{"compound": "Al0.25Ga0.75N/Al0.5625Ga0.4375N on GaN(0001)", "method": "HSE06 + spin-orbit coupling", "remark": "this method failed a lab check: barrier for holes", "band offset VBM(Al0.25Ga0.75N) − VBM(Al0.5625Ga0.4375N) [eV]": 0.148}
{"compound": "hexagonal Nb2GaC (10-10)/cubic SrTe (100)", "method": "r²SCAN+rVV10 with HSE06 band edges", "remark": "this method failed a lab check: a barrier's change between two metals on one substrate", "electron barrier height [eV]": 0.74, "hole barrier height [eV]": 1.46}
{"compound": "C6H6As2Cl4N2", "space_group": "P-1", "method": "r²SCAN+rVV10", "CBM effective mass [m₀]": 1.50}
{"compound": "orthorhombic W2C", "method": "r²SCAN-L", "density of electronic states g(E) within roughly 0.4 eV on either side of the Fermi level [states/eV per atom]": 0.491}
{"compound": "monazite-type SrSeO4", "system": "with r2SCAN cell and atomic positions", "method": "evGW0", "theoretical smallest valence-to-conduction band separation at the same k-point [eV]": 7.85}
{"compound": "MoZn7", "space_group": "Fm-3m", "method": "r²SCAN", "square root of the per-axis mean-square displacement (MSD) of Mo at 298 K [Å]": 0.066, "square root of the per-axis mean-square displacement (MSD) of Zn at 298 K [Å]": 0.103}
{"compound": "tetragonal Al4Mo2Zr", "space_group": "I4/mmm, tetragonal", "method": "r²SCAN", "Zr 4d contribution to N(EF) in states per eV per Zr atom": 0.97, "Mo 4d contribution to N(EF) in states per eV per Mo atom": 0.75, "Al 3p contribution to N(EF) in states per eV per Al atom": 0.12}
{"compound": "orthorhombic CdIrLa", "space_group": "Cmcm, orthorhombic", "method": "r²SCAN", "Vzz at the La nucleus [×10²¹ V/m²]": -7.03, "La quadrupolar coupling constant CQ (absolute value) [MHz]": 35.0, "highest NQR transition frequency for La [MHz]": 7.35, "Vzz at the Cd nucleus [×10²¹ V/m²]": -12.3, "Cd-site field-gradient asymmetry parameter": 0.03}
{"compound": "monoclinic SnCdCu2Te3Se", "space_group": "Cm, monoclinic", "method": "r²SCAN+rVV10", "remark": "without LO-TO splitting", "ω_max(Γ) [cm^-1]": 208}
{"compound": "monoclinic C14H16N2O2", "space_group": "P21, monoclinic", "method": "r²SCAN+rVV10", "cell volume per atom [Å³/atom]": 9}
{"compound": "scheelite-type Mo2TmNaO8", "space_group": "I-4, tetragonal", "method": "HSE", "remark": "4f levels left out", "theoretical smallest valence-to-conduction band separation at the same k-point [eV]": 4.55}
{"compound": "orthorhombic Ni2Co5Rh", "space_group": "Pmmn, orthorhombic", "system": "(100) surface, 10.1 Å slab", "method": "GGA-PBEsol", "vacuum work function [eV]": 5.1}
{"compound": "rhombohedral Fe8HfSc3", "space_group": "R3m, rhombohedral", "method": "r²SCAN + spin-orbit coupling", "μ₀M_spin [T]": 0.91}
{"compound": "monoclinic SrP3", "space_group": "C2/m, monoclinic", "method": "HSE06 + spin-orbit coupling", "Seebeck coefficient α without doping (second most conductive axis, T = 600 K) [uV/K]": -419, "Seebeck coefficient α without doping (second most conductive axis, T = 900 K) [uV/K]": -445, "Seebeck coefficient S of the undoped material at 600 K along the principal axis of lowest conductivity [uV/K]": -874, "Seebeck coefficient S of the undoped material at 900 K along the principal axis of lowest conductivity [uV/K]": -546}
{"compound": "trigonal CeNa2P2", "space_group": "P-3m1, trigonal", "method": "r²SCAN", "Vzz at the P nucleus [×10²¹ V/m²]": 1.90, "P-site field-gradient asymmetry parameter": 0.00}
{"compound": "monoclinic Mg2Si2As3P", "space_group": "C2, monoclinic", "system": "hydrogen in an interstitial position", "method": "HSE", "ε(1-/1+) − Ev [eV]": 1.25, "Ec − ε(1-/1+) [eV]": 0.58}